Simulation summary

Compound; Space group; Theory; Energy above hull [meV/atom]; Cohesive energy [eV/atom]; Density [g/cm³]; Formation energy with spin-orbit coupling [eV/atom]
Bi14 O24 S1; Cm, monoclinic; r²SCAN; 0.0; 3.98; 8.47; -1.180